Crystal & Method & Remark & Phonon thermal conductivity at 300 K [W/m·K] \\
\hline
a-Fe–Si–B (76 at.% Fe, 8 at.% Si and 16 at.% B) & r2SCAN & a learned potential made the glass; this method failed its lab check & 0.93 \\
amorphous Fe46B31Co13Hf10 & r2SCAN & a learned potential made the glass; this method failed its lab check & 0.64 \\
amorphous Fe44B32Co24 & r2SCAN & a learned potential made the glass; this method failed its lab check & 0.88 \\